DFT results

At the DFT-r2SCAN level, La2MgS3 [P-3m1] shows a luminous transmittance of a 10 nm thick film of 77 %, a width of the hyperbolic region of 0.98 eV and an average interband contribution to Im(ε) in the 800–2500 nm range of 8.1.
At the DFT-r2SCAN level, tetragonal Cu7GaSi2 [I4/mmm, tetragonal] shows a luminous transmittance of a 10 nm thick film of 56 %, a width of the hyperbolic region of 0.00 eV and an average interband contribution to Im(ε) in the 800–2500 nm range of 38.
At the r²SCAN+rVV10 level, tetragonal CaTeSe2 [P4/mmm, tetragonal] shows a luminous transmittance of a 10 nm thick film of 69 %, a width of the hyperbolic region of 0.00 eV and an average interband contribution to Im(ε) in the 800–2500 nm range of 5.0.
At the DFT-r2SCAN level, tetragonal BaPd2SnP [P4/nmm, tetragonal] shows a luminous transmittance of a 10 nm thick film of 53 %, a width of the hyperbolic region of 0.00 eV and an average interband contribution to Im(ε) in the 800–2500 nm range of 26.
At the DFT-r2SCAN level, Sr2Au2Ge [C2/m] shows a luminous transmittance of a 10 nm thick film of 38 %, a width of the hyperbolic region of 0.00 eV and an average interband contribution to Im(ε) in the 800–2500 nm range of 30.
At the DFT-r2SCAN level, IrO3 [P6322] shows a luminous transmittance of a 10 nm thick film of 39 %, a width of the hyperbolic region of 0.00 eV and an average interband contribution to Im(ε) in the 800–2500 nm range of 36.
At the DFT-r2SCAN level, Nb4N5 [I4/m] shows a luminous transmittance of a 10 nm thick film of 27 %, a width of the hyperbolic region of 0.69 eV and an average interband contribution to Im(ε) in the 800–2500 nm range of 16.
At the DFT-r2SCAN level, orthorhombic Ba3Ca4Au4 [Immm, orthorhombic] shows a luminous transmittance of a 10 nm thick film of 49 %, a width of the hyperbolic region of 0.00 eV and an average interband contribution to Im(ε) in the 800–2500 nm range of 33.
At the DFT-r2SCAN level, tetragonal Ba2GdO4 [I4/mmm, tetragonal] shows a luminous transmittance of a 10 nm thick film of 96 %, a width of the hyperbolic region of 0.60 eV and an average interband contribution to Im(ε) in the 800–2500 nm range of 2.8.
According to DFT-r2SCAN, hexagonal InMo3Se3 [P63/m, hexagonal] has a luminous transmittance of a 10 nm thick film of 22 %, a width of the hyperbolic region of 0.35 eV and an average interband contribution to Im(ε) in the 800–2500 nm range of 0.98.
According to DFT-r2SCAN, rhombohedral Ca2Ag17 [R-3m, rhombohedral] has a luminous transmittance of a 10 nm thick film of 53 %, a width of the hyperbolic region of 0.00 eV and an average interband contribution to Im(ε) in the 800–2500 nm range of 31.
According to DFT-r2SCAN, orthorhombic Sr3YB24 [Pmmm, orthorhombic] has a luminous transmittance of a 10 nm thick film of 75 %, a width of the hyperbolic region of 0.17 eV and an average interband contribution to Im(ε) in the 800–2500 nm range of 5.2.
At the r²SCAN+rVV10 level, orthorhombic Ba3LaS4 [Cmmm, orthorhombic] shows a luminous transmittance of a 10 nm thick film of 95 %, a width of the hyperbolic region of 0.00 eV and an average interband contribution to Im(ε) in the 800–2500 nm range of 0.69.
At the DFT-r2SCAN level, orthorhombic Rb2LaNb2O7 [Cmcm, orthorhombic] shows a luminous transmittance of a 10 nm thick film of 95 %, a width of the hyperbolic region of 0.96 eV and an average interband contribution to Im(ε) in the 800–2500 nm range of 0.70.
At the DFT-r2SCAN level, monoclinic Hf6CN5 [C2/m, monoclinic] shows a luminous transmittance of a 10 nm thick film of 65 %, a width of the hyperbolic region of 0.00 eV and an average interband contribution to Im(ε) in the 800–2500 nm range of 43.